First-principles data

Calculations on InPd₄La₂P₃ in P4̄m2 with HSE06 yield a calculated bandgap of 0.00 eV.

With r²SCAN, we obtain for the (10-10) surface of Zr2N2Se in P63/mmc a surface energy σ of 1.08 J/m^2.